{"formula": "B3PAsSb", "sg": "P3m1", "xc": "PBEsol", "static refractive index n(0) averaged over directions": 3.214}
{"formula": "BiTlF6", "sg": "R-3m, No. 166", "xc": "PBEsol", "remark": "doubtful: two programs disagree under PBEsol", "static refractive index n(0) averaged over directions": 1.726}